Simulation summary

Q: What does r2SCAN+rVV10 give for orthorhombic Ba4SbS2 (space group Cmcm)?
A: The 5p orbital population per Ba atom (occupied states) is 6.0, the occupied Ba 5p band center relative to the Fermi level is -14.30 eV, the 5s orbital population per Sb atom (occupied states) is 1.8, the occupied Sb 5s band center relative to the Fermi level is -8.58 eV, the 5p orbital population per Sb atom (occupied states) is 4.9 and the occupied Sb 5p band center relative to the Fermi level is -1.79 eV.